Computed values

We ran r2SCAN+SOC on YLuAl₂ in #123 and found that its volume per atom is 22 Å³/atom.
We ran r2SCAN on BaIr2Ga3 in Cmcm and found that its Ba-site V$_{zz}$ is -12.5 ×10²¹ V/m², its barium electric field gradient (EFG) asymmetry parameter is 0.69, its abs(C$_{Q}$) for Ba is 71.5 MHz and its maximum barium nuclear quadrupole resonance (NQR) frequency is 38.5 MHz.